crystal; symmetry; theory; result
tetragonal HgMnSbO4; P4_322; PBE+U; "unit cell volume 406.3 Å³; number of atoms in the cell 28"
monoclinic Ag2HgSnS3Te; Cm; hybrid DFT (HSE06); "conventional cell volume 430.0 Å³; number of atoms in the cell 16"